DFT results

According to r2SCAN, BeRbSb [P6_3/mmc, hexagonal] has a formation enthalpy of -0.2 eV/atom.
According to r2SCAN, Sc3Pt4Al7 [C2/m] has a ħω_p (intraband, unscreened) of 3.71 eV, a lowest bare plasma energy over all polarisations of 2.46 eV, an energy of the lowest-lying plasmon of 16.81 eV, a localized surface plasmon resonance quality factor −ε1/ε2 at 633 nm of 0.37, an αs (opaque sample) of 38 % and a luminous transmittance T_lum for a 10 nm thin film of 28 %.
At the r2SCAN level, a neutral Ca vacancy (12-fold site) in Li4Ca3Si2N6 [C2/m] (30-atom cell, from the pure elements) shows an E_f of 4.9 eV.
At the HSE06 level, Ga2BaB2O7 [R32, rhombohedral] (on the lattice of SrGa2B2O7) shows a theoretical band-gap energy of 6.0 eV.
According to r2SCAN+rVV10, Pb2HF10P [P-1, triclinic] has a Vzz(Pb) of -16.9 ×10²¹ V/m², an EFG asymmetry parameter η at the Pb site of 0.76, a Vzz(P) of -0.159 ×10²¹ V/m², an EFG asymmetry parameter η at the P site of 0.87, a Vzz(H) of 0.88 ×10²¹ V/m² and an EFG asymmetry parameter η at the H site of 0.23.
At the r2SCAN+rVV10 level, RaSr3Br8 [I4/mmm] shows a mean Bader charge on radium atoms of 1.60 e, a mean Bader charge on strontium atoms of 1.63 e and a mean Bader charge on bromine atoms of -0.81 e.
At the r2SCAN+rVV10 level, C12H14O2S [P-1, triclinic] shows a V/N of 9 Å3/atom.
At the AM05 level, Hf2Ag [I4/mmm] (on the lattice of Ti2Ag) shows a N(E) within ~0.2 eV of EF of 0.642 states/eV per atom and an average Fermi velocity of 4.437 10⁵ m/s.
According to HSE06, Cl on O's site next to Ti on Ga's site in β-Ga2O3 [C2/m] (remark: shallow levels aren't counted) has a maximum stable charge of 2 e and a lowest stable q of 1 e.
At the MACE-MPA-0 (machine-learned potential) level, Mn3CrMo4 [P4/mmm, tetragonal] shows a V/N of 13 Å3/atom.
At the r2SCAN+rVV10 level, PtY8Sb3Te4 [R-3m, rhombohedral] shows a bandgap calculated with spin–orbit coupling (SOC) of 0.00 eV.
According to r2SCAN, La2Ir3PdGe4 [P-4m2] has a ħω_p (intraband, unscreened) of 3.84 eV, a lowest bare plasma energy over all polarisations of 1.81 eV, an energy of the lowest-lying plasmon of 15.58 eV, a localized surface plasmon resonance quality factor −ε1/ε2 at 633 nm of 0.24, an αs (opaque sample) of 42 % and a luminous transmittance T_lum for a 10 nm thin film of 38 %.
According to PBEsol+DMFT at 600 K with a fixed double counting, NiFe4Nb2Zr [R3m, rhombohedral] (double counting: fixed, bands: pbesol, kelvin: 600) has a proportion of states on the magnetic ions at the poorer edge of the DMFT band gap, defined as 0 if the gap is absent or set by a broad band of 0.00 %.
According to r2SCAN+rVV10, La2AsS [P4/mmm, tetragonal] has a reflectivity at 450 nm of 26 %, a reflectivity at 550 nm of 24 %, a reflectivity at 633 nm of 20 % and a reflectivity at 650 nm of 19 %.
According to r2SCAN, CuAgCaCl4 [P4/mmm, tetragonal] has a V/N of 23 Å3/atom.
According to r2SCAN+U and HSE06, CoMgF6 [P-31c, trigonal] has a static dielectric constant of 6.
At the HSE06 level, C12H32Br2CuO10 [P-1, triclinic] shows a theoretical smallest valence-to-conduction band separation at the same k-point of 3.42 eV.
At the HSE06 level, Lu2C3N6 [R-3c] shows a theoretical Eg^dir of 5.530 eV.
According to r2SCAN+U+rVV10 shifted to the HSE06 gap, Rb3PbCr2Cl9 [C2] has a refractive index for 589 nm light polarised at an angle of 25° to the a-axis of 1.88, a n at 589 nm along the indicatrix axis 23° from the crystallographic c axis of 1.98 and a n (E ∥ b, λ = 589 nm) of 1.98.
According to r2SCAN+rVV10, BiInCoLa2 [P4/mmm, tetragonal] has a PDOS(EF) of lanthanum 5d orbitals per eV per atom of La of 0.58, a PDOS(EF) of lanthanum 4f orbitals per eV per atom of La of 0.068, a PDOS(EF) of cobalt 3d orbitals per eV per atom of Co of 0.30, a PDOS(EF) of indium 5s orbitals per eV per atom of In of 0.017, a PDOS(EF) of indium 5p orbitals per eV per atom of In of 0.28 and a PDOS(EF) of bismuth 6s orbitals per eV per atom of Bi of 0.011.
According to r2SCAN, BaZnCm2O5 [I4/mcm, tetragonal] has a max. atomic-sphere spin moment ms of 6.31 μB, an average spin splitting in the highest 1 eV of occupied states of 0.037 eV, an average spin splitting in the lowest 1 eV of unoccupied states of 0.028 eV and a total energy of the lowest non-AM ordering minus that of the lowest AM ordering of 0.0 meV per magnetic atom.
At the r2SCAN level, indium arsenate [I4_1/amd, tetragonal] (at 300 K) shows a median MFP of heat-carrying phonons of 19 nm, a median vg of heat-carrying phonons of 3.0 km s⁻¹ and a median relaxation time τ of the heat carriers of 5.3 ps.
At the HSE06 level, Mg2HgZnSe4 [I-42m] shows a theoretical band-gap energy of 2.1 eV.
At the HSE06 level, VZr2B4 [Immm, orthorhombic] shows a V/N of 11 Å3/atom.